First-principles data

Calculations on C11H17NO2 (P21) with r2SCAN+rVV10 yield an elastic constant C11 of 54.0 GPa, an elastic constant C12 of 6.6 GPa, an elastic constant C13 of 8.4 GPa, an elastic constant C22 of 21.1 GPa, an elastic constant C23 of 9.1 GPa and an elastic constant C33 of 30.3 GPa.
With DFT (r2SCAN), we obtain for Ir6ScTa (P4/mmm) a bulk modulus B0 of 301 GPa.
With DFT (r2SCAN), we obtain for a neutral Mo monovacancy in Mo15S19 (P63/m) (Wyckoff 12i, x = 0.17, y = 0.68, z = 0.13, molybdenum-rich growth) an energy of formation of 2.24 eV.
Calculations on Eu2O5PdRa (P4/mbm) with DFT (r2SCAN) yield a Eu magnetic moment of 6.03 μB and a Pd magnetic moment of -0.06 μB.
Calculations on BiScO3/YSc0.75In0.25O3 on BiScO3(001) with a dielectric-dependent hybrid + SOC (remark: this method failed a lab check: barrier for electrons) yield a band offset CBM(YSc0.75In0.25O3) − CBM(BiScO3) of 2.109 eV.
With DFT (r2SCAN), we obtain for the complex formed by an O monovacancy and Hf on the La site in A-lanthanum oxide a ΔE relative to the closest pair (lowest found, q = +3, d = 3.68 Å) of 0.76 eV, a ΔE relative to the closest pair (lowest found, q = +3, d = 4.59 Å) of 0.78 eV, a ΔE relative to the closest pair (lowest found, q = +3, d = 4.64 Å) of 0.97 eV and a ΔE relative to the closest pair (lowest found, q = +3, d = 5.39 Å) of 0.64 eV.
With r2SCAN+rVV10, we obtain for RbSiAsS4 (P21/m) a hole mass mh at 10 degrees from [10−1] of 2.4 m0, a mh* (∥ b) of 2.5 m0 and a hole mass mh at 11 degrees from [101] of 2.7 m0.
With r2SCAN+rVV10 shifted to the HSE06 gap, we obtain for NaTl2PuI6 (R3) a zero-frequency electronic refractive index of 1.98, a high-frequency dielectric constant ε∞ of 3.93, a real part of the complex refractive index at 589 nm of 2.04, a long-wavelength birefringence of 0.040, a birefringence (λ = 589 nm) of 0.045 and a constringence of 21.
With r2SCAN+rVV10, we obtain for C9H10AsNO4 (P-1) a principal EFG component Vzz at the As site of -9.15 ×10²¹ V/m², an arsenic electric field gradient (EFG) asymmetry parameter of 0.80, a magnitude of CQ(As) of 68.8 MHz, a maximum arsenic nuclear quadrupole resonance (NQR) frequency of 37.9 MHz, a principal EFG component Vzz at the N site of -6.07 ×10²¹ V/m² and a nitrogen electric field gradient (EFG) asymmetry parameter of 0.54.
Calculations on C6H12Cl2CuN4O4 (P21/c) with r2SCAN+rVV10 yield a magnitude of CQ(Cl) of 3.74 MHz and a maximum chlorine nuclear quadrupole resonance (NQR) frequency of 1.95 MHz.
With HSE06 + SOC, we obtain for AlAs0.875P0.125/Al0.8125Ga0.1875As on GaAs(110) a band offset CBM(Al0.8125Ga0.1875As) − CBM(AlAs0.875P0.125) of 0.141 eV, a band offset VBM(AlAs0.875P0.125) − VBM(Al0.8125Ga0.1875As) of -0.167 eV, a calculated Eg(AlAs0.875P0.125) of 1.987 eV and a calculated Eg(Al0.8125Ga0.1875As) of 1.961 eV.
Calculations on K3NpTe6Ti2 (C2/m) with r2SCAN+rVV10 yield a calculated Eg (direct) of 0.23 eV and a calculated electronic band gap Eg with SOC included of 0.00 eV.